Q: What does r²SCAN+rVV10 give for GeSbS in P$\bar{1}$?
A: The cell volume V is 163.6 Å³ and the number of atoms in the cell is 6.

Task: estimate the r2SCAN meta-GGA result for YAl$_3$N$_4$ in Cmmm.
Answer: cell volume V (16 atoms) 159.3 Å³ and volume per atom 9.958 Å³

Task: estimate the r2SCAN meta-GGA result for Ni$_2$Rh$_2$Ga$_3$Sn$_2$ in P4/nmm.
Answer: cell volume V (Z = 2) 276.3 Å³

Task: estimate the r²SCAN+U result for K$_2$Co$_3$O$_5$ in Pmmn.
Answer: cell volume V 533.6 Å³ and number of formula units Z 4

Q: What does r2SCAN meta-GGA give for URuGe in P-62m?
A: The cell volume V is 165.8 Å³ and the number of atoms in the cell is 9.

Task: estimate the PET-OMat-S (machine-learned potential) result for Si (silicon).
Answer: cell volume V 163.4 Å³ and number of atoms in the cell 8

Q: What does r²SCAN-L give for Pb$_4$Ga$_4$GeS$_{12}$ in P$\bar{4}$2$_1$c?
A: The cell volume V (Z = 2) is 1013 Å³ and the volume per atom is 24.13 Å³.

Task: estimate the rev-vdW-DF2 result for V$_2$GeSn in Pmm2.
Answer: cell volume V 157.0 Å³ and number of formula units Z 2